Computed values

Mn$_5$Ni [Amm2]; r²SCAN; unit cell volume (Z = 2): 160.9 Å³; volume per atom: 13.41 Å³
Ge$_3$Si$_5$ [Cm]; Tersoff (force field); cell volume: 354.1 Å³; number of atoms in the cell: 16; volume per atom: 22.13 Å³
FePt$_3$Ni$_3$ [Cm]; GGA-PBEsol; volume of the conventional unit cell: 180.1 Å³; number of formula units Z: 2; volume per atom: 12.86 Å³
HfTiS4 [Imma]; MACE-MPA-0 (machine-learned potential); cell volume: 521.1 Å³; number of formula units Z: 4
Cu$_2$SiS$_2$Te [Imm2]; DFT-LDA; unit cell volume: 228.7 Å³; number of formula units Z: 2
Zn$_5$TeSe$_4$ [I$\bar{4}$]; r2SCAN+rVV10; cell volume: 469.8 Å³; number of formula units Z: 2
Lu2SnSe [R-3m]; GGA-PBEsol; cell volume (hexagonal axes, 12 atoms): 292.8 Å³
CsPbBSe$_3$ [P2$_1$3]; r2SCAN+rVV10; unit-cell volume (Z = 4): 750.0 Å³
Ta2Nb4MoW5 [I4/mmm]; r2SCAN+SOC; volume of the unit cell: 402.7 Å³; number of formula units Z: 2; volume per atom: 16.78 Å³
Mg3In3N2 [P-3m1]; r²SCAN; cell volume V (Z = 1): 141.7 Å³
LuY$_2$Au$_6$ [I4/mmm]; r²SCAN; cell volume: 369.0 Å³; number of formula units Z: 2
UPS [P4/nmm]; SevenNet-l3i5 (machine-learned potential); unit cell volume: 112.5 Å³; number of atoms in the cell: 6; volume per atom: 18.76 Å³